Crystal & Symmetry & Theory & E$_{form}$ [eV/atom] \\
\hline
defect chalcopyrite ZnGa2Te4 & I-4 & DFT (r2SCAN) & -0.47 \\